First-principles data

When ZnFe2O4 (Fd-3m) is measured, the bulk modulus is 182.4 GPa (franklinite, single crystal, adiabatic, synthetic crystal, ultrasonic). When spinel zinc ferrite in No. 227 is calculated with r²SCAN+D3, the bulk elastic modulus is 186 GPa.